First-principles data

r2SCAN gives Ti2Cu4Ni2B in I4/mmm a unit cell volume (18 atoms) of 213.9 Å³.
r2SCAN+rVV10 predicts that hexagonal Nb$_3$SnHgKS$_6$ in P6$_3$, No. 173 has a unit cell volume (24 atoms) of 501.4 Å³.
r2SCAN predicts that cubic Y$_2$Pb$_2$O$_7$ in Fd$\bar{3}$m, No. 227 has a unit cell volume of 1213 Å³ and a number of atoms in the cell of 88.
r2SCAN predicts that rock-salt PbSe in Fm-3m has a unit cell volume of 234.9 Å³ and a number of formula units Z of 4.